Calculated properties

formula; space group; system; method; remark; result
Li2Ba2US5; C2/m; at 300 K; r²SCAN; -; "median vg (heat carriers, highest-κ direction) 1.8 km/s; median lifetime of phonons carrying heat along the best-conducting direction 12 ps"
orthorhombic MoO3; Cmcm, #63; -; HSE06 + SOC; -; "intrinsic Saa(600 K) -693 μV K⁻¹; intrinsic Saa(900 K) -478 μV K⁻¹; Seebeck coefficient along b at zero doping and T = 600 K -648 μV K⁻¹; Seebeck coefficient along b at zero doping and T = 900 K -356 μV K⁻¹; thermoelectric power of the undoped crystal parallel to the c axis at 600 K -617 μV K⁻¹; thermoelectric power of the undoped crystal parallel to the c axis at 900 K -418 μV K⁻¹"
BaScAu2Sb2; P-3m1; -; r2SCAN+rVV10; -; "number of electrons in occupied 5p states per Ba atom 6.0; band center ε_5p − EF of occupied Ba states -14.44 eV; number of electrons in occupied 3d states per Sc atom 1.9; band center ε_3d − EF of occupied Sc states -2.50 eV; number of electrons in occupied 5d states per Au atom 9.7; band center ε_5d − EF of occupied Au states -5.55 eV"
La2Pd6Ga; R-3m; -; r²SCAN; -; "ε2^inter(0.5 eV) 42; ε2^inter(0.75 eV) 24; ε2^inter(1 eV) 18; ε2^inter(1.25 eV) 19; ε2^inter(1.5 eV) 15; ε2^inter(2 eV) 18"
C2/c Pd5B2(11-1) on Fm-3m RbBr(100); -; -; r2SCAN+rVV10; this method failed a lab check: work of separation; work of separation 0.59 J/m2
triclinic Zr3BiF15; P-1, #2; -; r²SCAN; -; "effective mass of electrons at an angle of 6° to the crystallographic b axis 5.8 m₀; conduction-band effective mass at 16° from the a axis 16 m₀; electron effective mass me* at 5° from the (001) normal 37 m₀"
rhombohedral Ga2Co2V3; R-3m, #166; -; r²SCAN; -; atomic volume 13 Å³ per atom
hexagonal Ga2Ni4HfSc; P-6m2, #187; -; r²SCAN; -; K0 151 GPa
Li2CdCoF6; R3; -; r2SCAN+U; -; TCW -0.43 K
tetragonal TaBa2O4; I4/mmm, #139; under uniaxial strain of +1.6% in the [001] direction; vdW-DF3-opt1; -; electronic DOS in a window of about ±0.2 eV centered on the Fermi energy 0.311 states/eV per atom
rhombohedral Ga2InLa4; R-3m, #166; -; r²SCAN; -; "5d-projected local density of states at the Fermi level per eV per lanthanum atom 1.16; 4f-projected local density of states at the Fermi level per eV per lanthanum atom 0.11; 5s-projected local density of states at the Fermi level per eV per indium atom 0.025; 5p-projected local density of states at the Fermi level per eV per indium atom 0.49; 4s-projected local density of states at the Fermi level per eV per gallium atom 0.033; 4p-projected local density of states at the Fermi level per eV per gallium atom 0.63"
Zr3P; P42/n; (100) surface; r²SCAN; -; surface formation energy 2.0 J/m2